Computed values

r2SCAN+rVV10 run on VTe (001) (space group No. 129), outermost layer Te, subsurface 2 V finished: cleavage energy E_cl = 22.2 meV Å⁻², isotropic part of the surface stress tensor (positive for tension) = 0.0 N/m
G0W0 from r2SCAN run on hexagonal TiB2 finished: hot-electron lifetime at 2 eV (G0W0) = 16.9 fs, λ_IMFP of electrons at an energy of 2 eV (G0W0) = 8.5 nm, λ_IMFP of electrons at an energy of 5 eV (G0W0) = 0.8 nm, G0W0 quasiparticle lifetime of holes 2 eV below the Fermi level = 19.5 fs, hole IMFP at 2 eV (G0W0) = 11.8 nm
r²SCAN run on Sc3Ni2Ge3 (space group No. 63) finished: volume-specific absorption cross-section σ_abs/V of a small sphere in H₂O (400–700 nm) = 14 μm²/μm³, volume-specific absorption cross-section σ_abs/V of a small sphere in H₂O (700–1350 nm) = 5.9 μm²/μm³
r²SCAN run on AgCu(SeO4)2 (space group No. 2) finished: theoretical slope of the minimum direct gap vs. ln(V/V_0) = 2.65 eV, normalized volume derivative of the magnetic moment, (V/M)(dM/dV) = 0.04, inverse volume compressibility = 39.0 GPa
r²SCAN run on Zr3Nb (space group No. 63) finished: 4d orbital population per Zr atom (occupied states) = 3.0, zirconium 4d band centre (filled states only, Fermi level at zero) = -1.55 eV, 4d orbital population per Nb atom (occupied states) = 4.4, niobium 4d band centre (filled states only, Fermi level at zero) = -1.44 eV
r²SCAN run on Np2O2S (space group P-3m1) finished: modulus of the Np atomic spin moment with SO coupling = 3.12 μB
r²SCAN run on Sr3(BO3)2 (space group No. 58) finished: ΔE_hull = 59 meV per atom, cohesive energy (E_coh) = 6.20 eV atom⁻¹, crystallographic density D_x = 3.95 g/cm3
a dielectric-dependent hybrid + SOC run on Ag0.5Na0.5NbO3/CaTi0.5Sn0.5O3 heterojunction (substrate: SrTiO3(001)) finished: valence band step from CaTi0.5Sn0.5O3 to Ag0.5Na0.5NbO3 = 1.139 eV, theoretical bandgap of Ag0.5Na0.5NbO3 = 2.487 eV, theoretical bandgap of CaTi0.5Sn0.5O3 = 5.273 eV
the study of doping limits (r2SCAN, against HSE06's band edges) run on Ba3Sn2 (space group No. 96) finished: n-type Fermi-level limit below E_C = -0.158 eV, p-type Fermi-level pinning energy above the valence-band maximum = -0.32 eV
r2SCAN+rVV10 run on UHCl2 (space group P63/mmc) finished: valence-band hole effective mass within the ab plane = 18 m0
PBEsol run on CaCdF4 (space group No. 123), (1+1) SL finished: V/N = 13.2 Å³ per atom
r²SCAN run on CoSbAs (space group No. 14) finished: theoretical minimum direct energy gap = 0.56 eV, theoretical E_g^SOC = 0.14 eV
r²SCAN run on YbAl2Si2 (space group No. 164) finished: stiffness coefficient c11 = 148 GPa, stiffness coefficient c12 = 53.4 GPa, stiffness coefficient c13 = 33.3 GPa, stiffness coefficient c33 = 109 GPa, stiffness coefficient c44 = 49.4 GPa, stiffness coefficient c14 = 9.6 GPa
r²SCAN run on Ba6HfO8 (space group Fm-3m) finished: static dielectric constant κ = 23.3
r²SCAN run on thortveitite-type Mg2As2O7 (010), outermost layer Mg, subsurface 2 O finished: energy of occupied surface states above the valence band maximum = 0.39 eV, isotropic part of the surface stress tensor (positive for tension) = 0.6 N/m
r²SCAN run on La2AgAu4Zn3 (space group No. 115) finished: real permittivity ε′ at 633 nm = -11, Im(ε) at 633 nm = 12